Computed values

formula	symmetry	method	average hole effective mass (HSE06) [m₀]
spinel Sn3N4	Fd-3m	HSE06 with spin-orbit coupling where it matters, averaged at 300 K, over all directions	2.11